## intermetallic TaNi3 (P2_1/m)
revPBE results
conventional cell volume: 201.3 Å³
number of atoms in the cell: 16

## Na2NiF5 (P4/m)
r2SCAN+U results
unit cell volume: 110.9 Å³
number of atoms in the cell: 8
volume per atom: 13.86 Å³

## BeCaSSe (P3m1)
MACE-MPA-0 (machine-learned potential) results
conventional cell volume: 95.85 Å³
number of atoms in the cell: 4

## Sn3Br2Cl4 (Pnma)
optB86b-vdW results
unit-cell volume (Z = 4): 992.9 Å³
volume per atom: 27.58 Å³

## Ca3Al2TiSi3O13F2 (P-1)
r2SCAN results
volume of the conventional unit cell (Z = 2): 529.0 Å³
volume per atom: 11.02 Å³

## TlBiTeSe (C2/m)
PBEsol results
volume of the unit cell (Z = 4): 496.3 Å³

## SrZn2InSi (strontium zinc indium silicide) (I4mm)
r2SCAN results
unit-cell volume (Z = 2): 213.8 Å³
volume per atom: 21.38 Å³

## Mg2CoMn3O6 (magnesium cobalt manganese oxide) (C2/m)
r2SCAN+U results
unit-cell volume (24 atoms): 244.6 Å³

## L21 ZrNi2Sn
r2SCAN results
volume of the conventional unit cell: 245.9 Å³
number of atoms in the cell: 16
volume per atom: 15.37 Å³

## SrZn2O3 (strontium zinc oxide) (Immm)
r2SCANh results
volume of the conventional unit cell: 146.6 Å³
number of atoms in the cell: 12

## Mg2Ir5GeB2 (P4/mbm)
r2SCAN results
volume of the conventional unit cell: 258.2 Å³
number of formula units Z: 2
volume per atom: 12.91 Å³

## CsYMgF6 (cesium yttrium magnesium fluoride) (F-43m)
HSE06 results
conventional cell volume: 611.3 Å³
number of atoms in the cell: 36
volume per atom: 16.98 Å³

## Zr2TaNbN4 (zirconium tantalum niobium nitride) (Pmm2)
optB88-vdW results
volume of the unit cell (8 atoms): 91.75 Å³

## Bi2TeO6 (Ccce)
MACE-MPA-0+D3(BJ) (machine-learned potential) results
cell volume: 526.6 Å³
number of atoms in the cell: 36

## SOF2 (P2_1)
r2SCAN+D4 results
unit cell volume (Z = 2): 124.4 Å³

## CaBe11Se12 (P-31m)
r2SCANh results
unit cell volume (24 atoms): 391.7 Å³

## CrB-type MnB
r2SCAN results
volume of the unit cell: 66.72 Å³
number of formula units Z: 4

## YRu (Pm-3m)
r2SCAN results
unit cell volume: 39.04 Å³
number of formula units Z: 1

## intermetallic Y2Zn2Pb (P4/mbm)
r2SCAN results
unit cell volume: 232.0 Å³
number of formula units Z: 2
volume per atom: 23.20 Å³

## Pd3Ru3GeSi2 (P-6)
MACE-MPA-0 (machine-learned potential) results
cell volume: 128.2 Å³
number of atoms in the cell: 9
volume per atom: 14.25 Å³

## infinite-layer SrCuO2
PBEsol results
cell volume V: 52.18 Å³
number of formula units Z: 1

## MgPbP2 (magnesium lead phosphide) (I-42d)
GAM results
conventional cell volume: 429.9 Å³
number of formula units Z: 4

## Co2Al2S5 (cobalt aluminum sulfide) (P-3m1)
r2SCAN+rVV10 results
unit-cell volume (9 atoms): 166.1 Å³

## Al4PAs3 (R3m)
MS-PBEl results
cell volume (hexagonal axes): 544.9 Å³
number of formula units Z: 3